First-principles data

hybrid DFT (HSE06) run on NaSrVF6 [P312, No. 149] finished: computed minimum direct energy gap = 3.75 eV
r2SCAN+rVV10 run on C8H14O6 [P21, No. 4] finished: computed minimum direct energy gap = 4.55 eV
hybrid DFT (HSE06) run on Fr3(HSeO4)(SeO4) [Cm, No. 8] finished: computed minimum direct energy gap = 5.50 eV, computed SOC-corrected band gap = 5.43 eV, computed direct band gap with SOC = 5.50 eV
DFT (r2SCAN) run on Pb5Al3F19 phase V finished: computed minimum direct energy gap = 5.81 eV, computed SOC-corrected band gap = 5.15 eV